Computed values

ScTiC₂ (#166), (10-14) slab | DFT-r2SCAN (remark: on (10−14), N next to Sc, H to C and Sc) | r²SCAN barrier height ΔE‡ for dissociating adsorbed NH₃: 0.79 eV | r²SCAN transition state energy for dissociative chemisorption of NH₃: -0.02 eV
ordered Ca₂Sn₀.₅Ge₀.₅ (#11), (100) slab | DFT-r2SCAN (remark: on (100), N next to Ca, H to Ca and Ge) | r²SCAN barrier height ΔE‡ for dissociating adsorbed NH₃: 0.76 eV | r²SCAN transition state energy for dissociative chemisorption of NH₃: -0.05 eV